According to MS0, beta-Sn [I41/amd, no. 141] has an average DOS within approximately ±0.2 eV of the Fermi level of 0.466 states/eV per atom, an average Fermi velocity of 12.96 10⁵ m/s, a polarization-averaged intraband plasma energy of 9.112 eV, a Drude plasma frequency for light polarized in the basal plane of 9.363 eV, an intraband plasma energy for polarisation parallel to the c axis of 8.589 eV and a mean ρ0 × λ over crystal directions of 8.481 10⁻¹⁶ Ω m².
According to r2SCAN+rVV10, RbSb2 [C2/m, no. 12] has an energy above hull (E_hull) of 0.0 meV per atom, a cohesive energy of the solid of 2.54 eV per atom, a ρ of 4.55 g/cm3 and a formation energy with SOC of -0.402 eV per atom.
At the r2SCAN level, Al2O4Ra [P6322, no. 182] shows an energy above hull (E_hull) of 0.0 meV per atom, a cohesive energy of the solid of 6.15 eV per atom, a ρ of 5.28 g/cm3 and a formation energy with SOC of -3.289 eV per atom.
At the HSE06+D3(BJ) level, Mo2NbS3Se3 [P3m1, no. 156] shows an average DOS within approximately ±0.2 eV of the Fermi level of 0.202 states/eV per atom.
According to r2SCAN, Ag2GeIn2O6 [C2/m, no. 12] (T = 300 K) has a lattice contribution to the thermal conductivity parallel to a of 8.4 W m-1 K-1, a lattice contribution to the b-axis thermal conductivity of 7.7 W m-1 K-1 and a lattice thermal conductivity along the c axis of 13 W m-1 K-1.
At the r2SCAN+rVV10 level, the (-112) Ge8SSe7 surface [P-1, no. 2] shows a surface energy per unit area of 0.33 J/m².
According to r2SCAN+rVV10, CdSe [P3121, no. 152] has a magnetization M of 0.00 μB per atom.
At the r2SCAN+U+rVV10 level, the (1-10) surface of Ni(NO3)2 [P-1] shows a valence band maximum below the vacuum level of 7.80 eV.
At the r2SCAN + spin-orbit coupling level, BiCa2 [I4/mmm, no. 139] (remark: The undoped crystal's own electrons and holes change the coefficient by 10 μV/K or more up to 10¹⁹ per cm³ at 300 K, up to 10²⁰ at 600 K and up to 10²¹ at 900 K, and the second set's often at heavier doping and lower temperature too. Those values, of which some even have their sign reversed, hang on the gap, and on giving electrons and holes the same relaxation time. r2SCAN usually makes a gap too narrow. HSE06 gives these bands a gap of 0.44 eV) shows a S (undoped, τ ∝ 1/DOS, 300 K) of -237 μV K⁻¹, a S (undoped, τ ∝ 1/DOS, 600 K) of -196 μV K⁻¹ and a S (undoped, τ ∝ 1/DOS, 900 K) of -164 μV K⁻¹.
According to PBEsol, FeHf2Si2 [Immm, no. 71] has a computed band gap of 0.00 eV.
According to LDA, H6MnNa2 [Fm-3m, no. 225] has a maximum site-projected spin moment of 2.916 μ_B, a ν_VRH of 0.255, a polycrystalline longitudinal elastic wave velocity vl of 4.878 km s⁻¹, a polycrystalline transverse sound velocity of 2.797 km s⁻¹ and an elastic-constant Debye temperature TD of 430.5 K.
At the WC level, gamma-FeSi2 (+3.6% (001) biaxial strain) (remark: without LO-TO splitting) shows a highest optical phonon frequency at Γ of 350 1/cm.